DFT results

- orthorhombic ZrVN2 in No. 51: r2SCAN volume of the unit cell (Z = 2) 84.72 Å³
- tetragonal KVN2 in No. 122: r2SCAN unit cell volume (16 atoms) 254.1 Å³, volume per atom 15.88 Å³
- hexagonal SbI in No. 194: PBEsol volume of the conventional unit cell (4 atoms) 118.0 Å³
- orthorhombic GeIrO4 in No. 65: r2SCAN conventional cell volume (12 atoms) 121.1 Å³, volume per atom 10.09 Å³
- orthorhombic TiSiO4 in No. 65: SevenNet-l3i5 (machine-learned potential) cell volume V (Z = 2) 112.0 Å³
- rhombohedral PbCd5Se6 in No. 146: AM05 volume of the unit cell (hexagonal axes) 1084 Å³, number of atoms in the cell 36
- orthorhombic Mo2CuNi in No. 25: r2SCAN+SOC unit cell volume (4 atoms) 52.94 Å³
- Y4ZnGe3 in P4/mmm: PBEsol unit-cell volume 173.4 Å³, number of atoms in the cell 8, volume per atom 21.68 Å³
- triclinic TlV2F7 in No. 2: r2SCAN+rVV10 cell volume (40 atoms) 557.6 Å³, volume per atom 13.94 Å³
- tetragonal GaAlSb2 in No. 115: PBE+D3(BJ) conventional cell volume 116.0 Å³, number of formula units Z 1, volume per atom 29.01 Å³
- cubic LiVAu6 in No. 225: r2SCAN volume of the unit cell 535.4 Å³, number of atoms in the cell 32, volume per atom 16.73 Å³
- DyIn3O6 in Ibca: r2SCAN conventional cell volume (Z = 8) 1086 Å³, volume per atom 13.57 Å³